Simulation summary

Ga3BAs4 in R3m, on the lattice of Ga3BP4; DFT (PBEsol); theoretical minimum direct band gap: 0.228 eV
hexagonal InGaO3 in P63/mmc; vdW-DF-cx; enthalpy of formation: -1.82 eV atom⁻¹
Al₂Ba₇O₁₉Sc₆ in P6₃/mmc, no. 194; r2SCAN meta-GGA; aluminum electric field gradient (V_zz): 0.049 ×10²¹ V/m²; EFG asymmetry (Al): 0.00; modulus of the aluminum nuclear quadrupole coupling e²Qq/h: 0.174 MHz; highest-frequency Al NQR line: 0.052 MHz
Cd₂Hg₂MgTe₅ in R3m, no. 160, biaxially strained by +2% in the (0001) plane; r2SCAN meta-GGA; lowest Γ-point phonon frequency excluding acoustic modes (imaginary reported as negative): 16.83 1/cm
AlCaMg₁₁ in C2/m, no. 12; r2SCAN meta-GGA; reflectance at 450 nm: 85 %; reflectance at 550 nm: 84 %; reflectance at 633 nm: 84 %; reflectance at 650 nm: 84 %
IrSrTa in P4/nmm, no. 129, neutral Ta monovacancy, 24 atoms per supercell, pure elements as reference; DFT (PBEsol); defect formation enthalpy ΔH_f: 2.51 eV
N₄WZn₃ in I4̄2m, no. 121; r2SCAN meta-GGA; static k value: 12.6
Ni₃Pd₅ in P4/mmm, no. 123; DFT-LDA; DOS near E_F (about ±0.4 eV): 1.574 states/eV per atom; spin polarisation near the Fermi level: -44.58 %; highest spin magnetic moment among all atomic sites: 0.824 Bohr magnetons
AlCdSbTe in R3m, no. 160, F dopant on a Te site; r²SCAN+rVV10 with HSE06 band edges; (+1/−1) defect level above the top of the valence band: 0.74 eV; (+1/−1) defect level below the bottom of the conduction band: 1.03 eV
BaPd₂Sn₅ in Immm, no. 71; r2SCAN meta-GGA; color coordinate L*: 85; redness (a*): 0.00; CIE b*: 5; C*: 5
Bi3ScO6 in R-3, Pb on Bi's site; HSE06 hybrid DFT; (+1/−1) defect level above the top of the valence band: 1.00 eV; (+1/−1) defect level below the bottom of the conduction band: 2.46 eV
CdZnTe2 in R3m, Te on Zn's site; r²SCAN+rVV10 with HSE06 band edges; spectral width of the emission at T = 300 K (h⁺ capture, initial q = -1): 0.43 eV